First-principles data

ordered LaIn$_{0.5}$Ga$_{0.5}$ [P4/mmm] by r2SCAN → hull distance 49 meV/atom, atomization energy per atom 3.90 eV per atom, density of states at the Fermi level 0.53 per eV per atom, unrenormalized Sommerfeld coefficient γ$_{0}$ 2.52 mJ/(mol K²), ρ 6.65 g/cm3
TaCoRhZn [F$\bar{4}$3m] by r2SCAN → hull distance 27 meV/atom, atomization energy per atom 5.31 eV per atom, density of states at the Fermi level 0.34 per eV per atom, unrenormalized Sommerfeld coefficient γ$_{0}$ 3.16 mJ/(mol K²), ρ 12.23 g/cm3, formation energy with SOC -0.410 eV per atom